Calculated properties

We ran PET-OMat-S (machine-learned potential) on FeAsS (space group P2₁/c, monoclinic) and found that its volume of the unit cell (Z = 4) is 173.8 Å³ and its volume per atom is 14.48 Å³.
We ran r2SCAN+rVV10 on Zn₂SbN₃ (space group Imm2, orthorhombic) and found that its unit cell volume is 153.2 Å³ and its number of formula units Z is 2.
When PtPdZrSi₂ (space group I4̄m2, tetragonal) is calculated with r²SCAN, the unit cell volume (10 atoms) is 159.5 Å³.
We ran WC on defect stannite In₂ZnSe₄ (space group I4̄2m, tetragonal) and found that its unit-cell volume (Z = 2) is 370.0 Å³ and its volume per atom is 26.43 Å³.
When Bi₃TlNi (space group P6₃/mmc, hexagonal) is calculated with r²SCAN, the unit cell volume (Z = 2) is 276.2 Å³.
We ran rev-vdW-DF2 on SnSiS₂F₂ (space group Pmn2₁, orthorhombic) and found that its unit cell volume (12 atoms) is 245.8 Å³.
When CdGeN₂ (space group I4̄2d, tetragonal) is calculated with r²SCAN, the unit-cell volume (16 atoms) is 208.8 Å³ and the volume per atom is 13.05 Å³.
When PdAuGa (space group P-62m) is calculated with r²SCAN, the cell volume V is 141.9 Å³ and the number of atoms in the cell is 9.
When CuCl2 (space group C2/c) is calculated with r2SCAN+rVV10, the unit-cell volume is 243.2 Å³, the number of formula units Z is 4 and the volume per atom is 20.27 Å³.
When monticellite (CaMgSiO4) (space group Pnma) is calculated with revPBE, the unit cell volume is 360.1 Å³ and the number of atoms in the cell is 28.
We ran HSE06+D3 on WMoS3Se (space group Pmn21) and found that its unit cell volume is 221.1 Å³ and its number of formula units Z is 2.
When Rh₃BaGe₂ (space group P6/mmm, hexagonal) is calculated with LDA, the volume of the unit cell (Z = 1) is 105.2 Å³ and the volume per atom is 17.54 Å³.
We ran r²SCAN on cristobalite SiO₂ (space group P4₁2₁2, tetragonal) and found that its cell volume (12 atoms) is 172.6 Å³ and its volume per atom is 14.39 Å³.
When Y4Ge2N (space group I4/mmm) is calculated with r²SCAN, the cell volume (Z = 2) is 319.6 Å³.
We ran r²SCAN on Nb₄Ta₂CN₅ (space group C2/m, monoclinic) and found that its unit cell volume is 256.9 Å³ and its number of formula units Z is 2.
We ran LDA on GaAgZr (space group I4mm, tetragonal) and found that its unit cell volume (6 atoms) is 102.2 Å³.
When Pt₆Ta₇ (space group R3̄m, rhombohedral) is calculated with r²SCAN, the unit-cell volume (hexagonal axes) is 652.6 Å³ and the number of formula units Z is 3.
When RbMnC₂O₆ (space group P1̄, triclinic) is calculated with r2SCAN+U, the unit cell volume (10 atoms) is 131.4 Å³.
We ran MACE-MPA-0 (machine-learned potential) on LiHTaNbO₆ (space group R3, rhombohedral) and found that its cell volume V (hexagonal axes, 30 atoms) is 333.4 Å³.
We ran LDA on Zn₇SeSTe₅ (space group Cm, monoclinic) and found that its unit cell volume (28 atoms) is 698.0 Å³ and its volume per atom is 24.93 Å³.
When InSmBa₂Se₅ (space group Cmc2₁, orthorhombic) is calculated with revPBE+D3, the cell volume V is 1055 Å³ and the number of atoms in the cell is 36.
We ran r2SCAN+rVV10 on Ge₂TeSe (space group P6₃mc, hexagonal) and found that its unit cell volume (8 atoms) is 208.0 Å³ and its volume per atom is 26.00 Å³.
We ran PBEsol on bcc In and found that its cell volume V (2 atoms) is 52.06 Å³.
When ScBiSeTe₂ (space group R3m, rhombohedral) is calculated with LDA, the unit cell volume (hexagonal axes) is 420.1 Å³, the number of atoms in the cell is 15 and the volume per atom is 28.01 Å³.